r2SCAN run on YPtGa4 in Cmcm finished: average Y Bader charge = 1.67 e, average Pt Bader charge = -1.61 e, average Ga Bader charge = -0.01 e